evGW0 from PBE gives ordered Ta0.5Nb0.5S3 in P-1 an evGW0 direct band gap of 1.20 eV. HSE gives Mg1 Na2 Sn1 in P6_3/mmc a computed band gap Eg of 0.26 eV.